Ca₅Sb₂ in C2/c by r²SCAN+rVV10 => cell volume V 941.4 Å³, number of formula units Z 4